Calculated properties

crystal  space group  system  theory  adsorption energy of whole NH3 in r2SCAN [eV]
Nd₅AsS₄  #87  (001) face  r2SCAN meta-GGA  -0.79
Sc₃FeGe₃  #12  (201̄) face  r2SCAN meta-GGA  -1.08